DFT results

Ba5SrS6 in C2/m, hole carriers by HSE06 with spin–orbit coupling → highest power factor over relaxation time (300 K) 27 ×10¹⁰ W/(m K² s), highest power factor over relaxation time (600 K) 54 ×10¹⁰ W/(m K² s), highest power factor over relaxation time (900 K) 68 ×10¹⁰ W/(m K² s)
YRuB2 in Pnma by r2SCAN meta-GGA → wavelength (dip in reflectance) 460 nm, reflectance (dip in reflectance) 41 %
MgTiCl6 in R-3 by GGA-PBEsol → energy of formation -1.66 eV/atom
YCuHfS4 in Imma by r2SCAN meta-GGA → mean phonon frequency (Y) 154 cm-1, mean phonon frequency (Cu) 103 cm-1, mean phonon frequency (Hf) 109 cm-1, mean phonon frequency (S) 251 cm-1
C12H9Br2O4P in Pc by r2SCAN+rVV10 → energy above hull 205 meV/atom, cohesive energy 5.05 eV/atom, density 2.09 g/cm³
NbFe2Au7 in P4/nmm by r2SCAN meta-GGA → density 16.05 g/cm³, energy above competing phases 4 meV/atom, cohesive energy 4.02 eV/atom, states at Fermi level 0.45 per eV per atom
ScTi2N2 in Immm by r2SCAN meta-GGA → rms displacement along one axis at 0 K (Sc) 0.041 Å, rms displacement along one axis at 0 K (Ti) 0.038 Å, rms displacement along one axis at 0 K (N) 0.050 Å
Cs2SeS2 in Cmc2_1 by r2SCAN+rVV10 → nearest neighbours (Se–S) 2.23 Å, nearest neighbours (Cs–S) 3.46 Å, nearest neighbours (Cs–Se) 3.49 Å
Cs3NiF7 in P4/mbm by r2SCAN+U → rms displacement along one axis at 0 K (Cs) 0.049 Å, rms displacement along one axis at 0 K (Ni) 0.043 Å, rms displacement along one axis at 0 K (F) 0.073 Å
Co2NiCu in R3m by EAM (force field) (remark: without LO-TO splitting) → top optical phonon 311 cm-1
MgNiF4 in I4_1md by r2SCAN+U and HSE06 → electronic permittivity 2.17, ionic permittivity 2.84, refractive index 1.47, birefringence 0.021, reflectance below the gap 0.037, electronic polarisability 4.42 Å³ per formula unit
Sr2ScPd4Ge3 in P-4m2 by r2SCAN meta-GGA → states at the Fermi level 0.44 per eV per atom
YCmO4 in R-3m by r2SCAN meta-GGA → reflectance (450 nm) 12 %, reflectance (550 nm) 27 %, reflectance (633 nm) 28 %, reflectance (650 nm) 27 %
rutile germanium dioxide in P4_2/mnm, Sb–Si defect pair (Sb_Ge–Si_Ge) by r2SCAN meta-GGA → binding energy (positive if they attract) (Sb_Ge(+1) + Si_Ge(0) → Sb_Ge–Si_Ge(+1)) 0.08 eV
Rb in I41/amd by r2SCAN meta-GGA → absorption of a small sphere in water (400 to 700 nm) 29 μm²/μm³, absorption of a small sphere in water (700 to 1350 nm) 74 μm²/μm³
Ga2Te5 (digallium pentatelluride) in I4/m, substitutional Br impurity at the Te site (Br_Te), 8h site at (0.19, 0.33, 0) by r2SCAN+rVV10 with HSE06 band edges (remark: further charges may be stable) → transition level above valence band (+1/0) 1.24 eV, transition level below conduction band (+1/0) 0.27 eV